Computed values

Formula & Space group & Method & Result \\
\hline
monoclinic Ga4InAgTe8 & C2 & HSE06+SOC & undoped Seebeck coefficient (best conducting, 600 K) -394 μV/K; undoped Seebeck coefficient (best conducting, 900 K) -298 μV/K; undoped Seebeck coefficient (second, 600 K) -384 μV/K; undoped Seebeck coefficient (second, 900 K) -296 μV/K; undoped Seebeck coefficient (third, 600 K) -328 μV/K; undoped Seebeck coefficient (third, 900 K) -222 μV/K \\
monoclinic Sr5BaTe6 & C2/m & r²SCAN+SOC & undoped Seebeck coefficient (best conducting, 900 K) -319 μV/K; undoped Seebeck coefficient (second, 900 K) -312 μV/K; undoped Seebeck coefficient (third, 900 K) -290 μV/K \\
monoclinic Sb2Te5 & C2/m & HSE06+SOC & undoped Seebeck coefficient (third, 300 K) -230 μV/K; undoped Seebeck coefficient (third, 600 K) -197 μV/K; undoped Seebeck coefficient (third, 900 K) -211 μV/K \\
triclinic Ge3Si13 & P1 & HSE06+SOC & undoped Seebeck coefficient (best conducting, 600 K) -83 μV/K; undoped Seebeck coefficient (best conducting, 900 K) -37 μV/K; undoped Seebeck coefficient (second, 600 K) -92 μV/K; undoped Seebeck coefficient (second, 900 K) -32 μV/K; undoped Seebeck coefficient (third, 600 K) -103 μV/K; undoped Seebeck coefficient (third, 900 K) -47 μV/K \\